Calculated properties

According to r2SCAN+rVV10, C22H28CoN2O10 (space group P-1) has a θ_CW of -0.25 K.
According to r2SCAN+rVV10, the Cs3BiTe3(101) surface (space group Pnma) has a surface energy of 0.21 J/m2.
At the HSE06 level, RbYHf2O6 (space group P4/mmm) shows a calculated VBM–CBM gap of 4.36 eV.
According to r2SCAN, LaPdF7 (space group P21/c) has a hole mass 8° off the bc-plane normal of 5.1 m_0, a hole effective mass along b of 9.0 m_0 and an effective hole mass along a direction tilted 8° from the c axis of 11 m_0.
At the r2SCAN level, AgPdF6 (space group P-1) shows an averaged Ag self-IFC of 188 N/m, an averaged Pd self-IFC of 732 N/m and an averaged F self-IFC of 139 N/m.
According to PET-MAD-S 1.6 (machine-learned potential), Ca2GeS4 (space group P2_1/m) (-2.4% uniaxial deformation along [001]) has an elastic strain energy of 3.078 meV atom⁻¹ and a longitudinal stress in uniaxial tension (+) or compression (−) of -1.820 GPa.
At the r2SCAN level, SrAgZnGe2 (space group I-4m2) shows a ΔE_f of -0.40 eV atom⁻¹.
At the r2SCAN level, SnHPO3 (stannous phosphite) (space group Cc) (remark: signs depend on the cell's orientation) shows a second-order nonlinear coefficient d11 of 2.09 pm/V, a second-order nonlinear coefficient d33 of 1.70 pm/V, a second-order nonlinear coefficient d13 of -1.60 pm/V, a second-order nonlinear coefficient d32 of 1.42 pm/V, a second-order nonlinear coefficient d31 of -1.10 pm/V and a second-order nonlinear coefficient d12 of 0.47 pm/V.